DFT results

| Formula | Symmetry | Method | Result |
|---|---|---|---|
| antiperovskite Mn3InN | - | r2SCAN | conventional cell volume (Z = 1) 68.75 Å³ |
| hollandite titanium dioxide | I4/m | r2SCANh | volume of the conventional unit cell 305.0 Å³; number of atoms in the cell 24 |
| cadmium telluride (CdTe) | R3m | LDA | conventional cell volume (hexagonal axes) 1208 Å³; number of formula units Z 18 |
| Hf2TiC3 | I4/mmm | PET-OMAD-S (machine-learned potential) | unit cell volume (Z = 2) 138.6 Å³ |
| Ga5H9 | I4mm | r2SCAN+D4 | unit-cell volume 447.3 Å³; number of formula units Z 2; volume per atom 15.98 Å³ |
| gallium niobate (GaNbO4) | C2/m | r2SCAN | unit-cell volume (Z = 4) 298.6 Å³ |
| CuAl | P4/mmm | r2SCAN | volume of the unit cell (2 atoms) 25.92 Å³ |
| Ga4P3N | P-43m | PBEsol | cell volume V (Z = 1) 140.8 Å³ |